{"formula": "Ba3ZnON2", "sg": "P4/mmm", "case": "interstitial H", "xc": "HSE06", "charge-state transition level (0/+1) referenced to the VBM [eV]": 1.29, "charge-state transition level (0/+1) under the CBM [eV]": 0.00}
{"formula": "Sr3Te2S", "sg": "No. 139", "case": "Sr-site Sm, Wyckoff position 4e at (0, 0, 0.34)", "xc": "HSE06", "remark": "further charges may be stable; 4f levels left out", "charge-state transition level (0/+1) referenced to the VBM [eV]": 2.48, "charge-state transition level (0/+1) under the CBM [eV]": 0.03}
{"formula": "Sr3P14", "sg": "P21/c", "case": "Ge on P's site, site 4e at 0.38 0.71 0.73", "xc": "r2SCAN with HSE06 band edges", "charge-state transition level (-1/+1) referenced to the VBM [eV]": 0.85, "charge-state transition level (-1/+1) under the CBM [eV]": 1.69}
{"formula": "ordered Hg0.25Cd0.75S", "sg": "No. 215", "case": "Hg-on-Cd antisite", "xc": "HSE06", "remark": "further charges may be stable", "charge-state transition level (0/+2) referenced to the VBM [eV]": 0.07, "charge-state transition level (0/+2) under the CBM [eV]": 1.59}